Compound	Symmetry	Case	Theory	Remark	Result
C18H16FNO2	P21	-	r2SCAN+rVV10	-	distance to the next valence band 0.00 eV
Mg2B2O5	P-1	Pm on Mg's site, site 2i at 0.23 0.21 0.35	r2SCAN with HSE06 band edges	4f levels left out	transition level above valence band (+1/0) 5.48 eV; transition level below conduction band (+1/0) 1.69 eV; transition level above valence band (0/-1) 5.49 eV; transition level below conduction band (0/-1) 1.68 eV; transition level above valence band (-1/-3) 6.43 eV; transition level below conduction band (-1/-3) 0.74 eV
MgIn/GaN(000-1) Schottky contact	-	-	DFT (r2SCAN)	-	interface energy 1.28 J/m²
La4K5Si4O16F	I-4	n-type carriers	r2SCAN with spin–orbit coupling	The electrons are so heavy that they may hop rather than move in bands, which the calculation assumes	highest power factor over relaxation time (300 K) 1.1 ×10¹⁰ W/(m K² s); highest power factor over relaxation time (600 K) 0.74 ×10¹⁰ W/(m K² s); highest power factor over relaxation time (900 K) 0.57 ×10¹⁰ W/(m K² s)
CuCoSe6	P-1	-	DFT (r2SCAN)	-	mean Bader basin volume (Cu) 14.6 Å³; mean Bader basin volume (Co) 10.4 Å³; mean Bader basin volume (Se) 25.3 Å³
C9H14O3	P-1	-	r2SCAN+rVV10	-	distance to the next valence band 0.00 eV
Sn4PdRh3Ca2	P-4m2	-	DFT (r2SCAN)	-	plasma frequency 4.07 eV; rms Fermi velocity 4.49 ×10⁵ m/s; resistivity times mean free path 14.2 ×10⁻¹⁶ Ω m²; lowest plasma frequency 3.11 eV; highest plasma frequency 4.47 eV; resistivity times mean free path along best axis 11.7 ×10⁻¹⁶ Ω m²
KRb3Cs2F6	C2/m	-	hybrid DFT (HSE06)	-	calculated band gap 7.44 eV
Zr3Al2O	P4132	neutral Al vacancy, Al-rich	DFT (r2SCAN)	-	unrelaxed formation energy 3.47 eV
LaRb3As2O6	P-3m1	-	DFT (r2SCAN)	-	energy above hull 0.0 meV/atom; cohesive energy 4.59 eV/atom; density 4.44 g/cm³
VNb2TaN4	Pmm2	-	HSEsol+SOC	-	density of states within about 0.2 eV of the Fermi level 0.031 states/eV per atom
AuUCsTe3(110)	Cmcm	film 4.2 angstroms in thickness	DFT (PBEsol)	-	mean distance to the nearest neighbour 2.841 Å; distance between the film's outermost nuclei 2.543 Å; shortest distance between two atoms 2.623 Å
RuCoMnSb	F-43m	-	DFT (r2SCAN)	-	sizes of spin moments (with spin-orbit coupling, Mn) 3.62 μB; sizes of spin moments (with spin-orbit coupling, Co) 1.39 μB; sizes of spin moments (with spin-orbit coupling, Ru) 0.16 μB; net spin moment (with spin-orbit coupling) 5.01 μB per formula unit
Nb4FeTe4	Ibam	double counting: fixed, bands: r2scan, kelvin: 600	r2SCAN+DMFT at 600 K with a fixed double counting, paramagnetic	-	paramagnet's gap by DMFT 0.0 eV; mass enhancement by DMFT 1.30; largest instantaneous local moment along one axis by DMFT 1.82 μB
Cd2Zn2Se3Te	Pm	-	M08-HX	-	calculated smallest direct gap 4.170 eV
Co3Ga7	Im-3m	-	DFT (r2SCAN)	-	density 7.52 g/cm³; energy above competing phases 105 meV/atom; cohesive energy 3.50 eV/atom; states at Fermi level 0.43 per eV per atom